With EAM (force field), we obtain for the (001) surface of ZrTa5Mo6 in Immm (20.4 Å film) a surface energy per unit area of 2.2 J m-2. Calculations on orthorhombic Zn3Al in Imm2, No. 44 with PET-OMat-S (machine-learned potential) yield a softest optical mode frequency at q = 0 (negative if unstable) of 55.53 cm^-1. Calculations on triclinic C11H10F2O2 in P-1, No. 2 with r2SCAN+rVV10 yield an E_above_hull of 220 meV atom⁻¹, a cohesive energy (E_coh) of 5.00 eV atom⁻¹ and a crystallographic density Dx of 1.52 g/cm3. With r²SCAN, we obtain for NbVCrFe in F-43m a density of states at the Fermi level of 0.73 per eV per atom.